calcium nickel oxide (Ca2NiO4) (space group No. 139) | r2SCAN+U | calcium electric field gradient (Vzz) -2.04 ×10²¹ V/m² | asymmetry parameter of the electric field gradient at Ca 0.00 | absolute value of eQV_zz/h at the calcium nucleus 2.02 MHz | highest Ca NQR frequency 0.432 MHz | nickel electric field gradient (Vzz) -1.49 ×10²¹ V/m² | asymmetry parameter of the electric field gradient at Ni 0.00
Mg6ZnGa2 intermetallic (space group No. 12) | r2SCAN meta-GGA | zinc electric field gradient (Vzz) -2.07 ×10²¹ V/m² | asymmetry parameter of the electric field gradient at Zn 0.55 | absolute value of eQV_zz/h at the zinc nucleus 6.11 MHz | highest Zn NQR frequency 1.74 MHz | gallium electric field gradient (Vzz) -0.66 ×10²¹ V/m² | asymmetry parameter of the electric field gradient at Ga 0.49
thallium lanthanum chloride (TlLa7Cl12) (space group No. 148) | r2SCAN+rVV10 | thallium electric field gradient (Vzz) 13.3 ×10²¹ V/m² | asymmetry parameter of the electric field gradient at Tl 0.00
CsLaIn2Cl6 (space group R3) | r2SCAN+rVV10 | cesium electric field gradient (Vzz) 6.18 ×10²¹ V/m² | asymmetry parameter of the electric field gradient at Cs 0.00 | absolute value of eQV_zz/h at the cesium nucleus 0.512 MHz | highest Cs NQR frequency 0.110 MHz | lanthanum electric field gradient (Vzz) 2.24 ×10²¹ V/m² | asymmetry parameter of the electric field gradient at La 0.00
Sc4ZnC2S (space group No. 187) | r2SCAN meta-GGA | zinc electric field gradient (Vzz) -3.69 ×10²¹ V/m² | asymmetry parameter of the electric field gradient at Zn 0.00 | absolute value of eQV_zz/h at the zinc nucleus 10.9 MHz | highest Zn NQR frequency 3.26 MHz | carbon electric field gradient (Vzz) 0.48 ×10²¹ V/m² | asymmetry parameter of the electric field gradient at C 0.00
barium yttrium copper fluoride (Ba2YCu2F11) (space group No. 145) | r2SCAN+U | yttrium electric field gradient (Vzz) -8.82 ×10²¹ V/m² | asymmetry parameter of the electric field gradient at Y 0.26